r²SCAN+rVV10 predicts that Tl2GaCl3 in Immm has a computed band gap of 2.1 eV.

MN15-L gives K2NaTa3O9 in P-3m1 a computed band gap of 2.9 eV.

r²SCAN+D3(BJ) predicts that Zr2SSeTe2 in P3m1 (pressurized to 1.5 GPa) has a computed band gap of 0.0 eV.

HSE06 gives Tm2GaTe in Cmcm (remark: 4f levels left out) a computed band gap of 0.0 eV.

r²SCAN+U gives LaCuZnFeO6 in Pc a computed band gap of 0.3 eV.

DD-r²SCANH predicts that K2NaIrF6 in Fm-3m has a computed band gap of 8.0 eV.

HSE06 gives MgZnPN3 in Cm (superlattice, 2/2 stacking) a computed band gap of 4.4 eV.

DD-PBE0 gives ferroelectric LiTaO3 in R3c (+3% uniaxial strain along [0001]) a computed band gap of 5.8 eV. In the lab, unstrained LiTaO3 (R3c) shows a band gap of 4.7 eV.